Simulation summary

crystal; functional; log₁₀ solid solubility (cm⁻³); dopant supersaturation [eV]
crystal of ZnTe grown at anion share 0.22 and a temperature of 1000 °C, with phosphorus doping of 10^19.66 per cm³; HSE (33% exact exchange) defect and phase energies in mass action; 19.68; -0.0107
crystal of AlSb grown at anion share 0.6 and a temperature of 900 °C, with zinc doping of 10^20.7 per cm³; VASP (PBEsol); 20.60; 0.0619